{"formula": "Cu2HgO4", "sg": "I4_1/a", "case": "fluorine at the oxygen position (FO)", "xc": "hybrid DFT (HSE06)", "(+1/0) CTL above the VBM [eV]": 0.75, "(+1/0) CTL below the CBM [eV]": 0.85}